Simulation summary

We ran r2SCAN meta-GGA on ZrTa4Nb5 in P4/mmm and found that its real dielectric function ε_1(633 nm) is -5.9 and its ε″(633 nm) is 11.

We ran r2SCAN meta-GGA on Na2CdSn in P63/mmc and found that its real dielectric function ε_1(633 nm) is 16 and its ε″(633 nm) is 20.

We ran r2SCAN meta-GGA on MoNiRh in Imm2 and found that its real dielectric function ε_1(633 nm) is -2.4 and its ε″(633 nm) is 40.

When Li3Pd4Ga2 in P-3m1 is calculated with r2SCAN meta-GGA, the real dielectric function ε_1(633 nm) is -13 and the ε″(633 nm) is 11.

When YScCu2 in P4/mmm is calculated with r2SCAN meta-GGA, the real dielectric function ε_1(633 nm) is -2.7 and the ε″(633 nm) is 7.3.

We ran r2SCAN meta-GGA on Ta2SiH in I4/mcm and found that its real dielectric function ε_1(633 nm) is 6.5 and its ε″(633 nm) is 21.

When EuCoOSe in P63mc is calculated with r2SCAN meta-GGA, the real dielectric function ε_1(633 nm) is 3.7 and the ε″(633 nm) is 2.4.

When HoAu2Si2 in I4/mmm is calculated with r2SCAN meta-GGA, the real dielectric function ε_1(633 nm) is 4.6 and the ε″(633 nm) is 16.

We ran r2SCAN meta-GGA on CaY2Au4Al in R-3m and found that its real dielectric function ε_1(633 nm) is -6.3 and its ε″(633 nm) is 17.

We ran r2SCAN meta-GGA on ordered Hf3In0.75Al0.25 in P4/mmm and found that its real dielectric function ε_1(633 nm) is -8.5 and its ε″(633 nm) is 25.

We ran r2SCAN meta-GGA on BaAg2InGa in Imm2 and found that its real dielectric function ε_1(633 nm) is -8.3 and its ε″(633 nm) is 19.

We ran r2SCAN meta-GGA on Cu10ZnAl6 in P-31m and found that its real dielectric function ε_1(633 nm) is -3.5 and its ε″(633 nm) is 19.

We ran r2SCAN meta-GGA on YbAgSn in P-6m2 and found that its real dielectric function ε_1(633 nm) is 2.3 and its ε″(633 nm) is 25.

When TiPd9Al2 in P4/mmm is calculated with r2SCAN meta-GGA, the real dielectric function ε_1(633 nm) is -1.6 and the ε″(633 nm) is 42.

We ran r2SCAN meta-GGA on Ca3LaRh8 in R3m and found that its real dielectric function ε_1(633 nm) is -17 and its ε″(633 nm) is 20.

We ran r2SCAN meta-GGA on ordered Mg0.5Zn1.5Ag in Fmmm and found that its real dielectric function ε_1(633 nm) is -18 and its ε″(633 nm) is 28.

We ran r2SCAN meta-GGA on Y6As5P in C2/m and found that its real dielectric function ε_1(633 nm) is 8.3 and its ε″(633 nm) is 10.

We ran r2SCAN meta-GGA on Sr2Zn4InSi3 in P-4m2 and found that its real dielectric function ε_1(633 nm) is 9.8 and its ε″(633 nm) is 20.

We ran r2SCAN meta-GGA on CaRuRhSi2 in I-4m2 and found that its real dielectric function ε_1(633 nm) is 0.65 and its ε″(633 nm) is 19.

When BaRh2Bi2 in Fddd is calculated with r²SCAN+rVV10, the real dielectric function ε_1(633 nm) is -0.09 and the ε″(633 nm) is 14.

When RuSb in Pnma is calculated with r2SCAN meta-GGA, the real dielectric function ε_1(633 nm) is 11 and the ε″(633 nm) is 18.

When ordered Sc1.5Al0.5N in P63/mmc is calculated with r2SCAN meta-GGA, the real dielectric function ε_1(633 nm) is -0.63 and the ε″(633 nm) is 16.

When Ho6FeBi2 in P-62m is calculated with r²SCAN+rVV10, the real dielectric function ε_1(633 nm) is 4.1 and the ε″(633 nm) is 13.

We ran r2SCAN meta-GGA on Ta4CoP in P4/mcc and found that its real dielectric function ε_1(633 nm) is 9.8 and its ε″(633 nm) is 30.